DFT results

formula	space group	case	theory	result
L10 CuAu	P4/mmm	(101) surface, ending in CuAu over CuAu	r²SCAN	Au surface-atom displacement along the outward normal, referenced to the slab center 0.05 Å; Cu surface-atom displacement along the outward normal, referenced to the slab center -0.07 Å
MoSi2-type Hf2Cu	I4/mmm	(101) surface, ending in half a plane of Cu over Hf	r²SCAN	Cu surface-atom displacement along the outward normal, referenced to the slab center -0.16 Å
ScPtP (100) surface	Pnma	outermost layer Sc, subsurface Pt	r²SCAN	Sc surface-atom displacement along the outward normal, referenced to the slab center -0.23 Å
SrSnSi3O9	P-6c2	(0001) surface, ending in half a plane of SrSn over 3 O	r²SCAN	Sr surface-atom displacement along the outward normal, referenced to the slab center -0.69 Å; Sn surface-atom displacement along the outward normal, referenced to the slab center 0.06 Å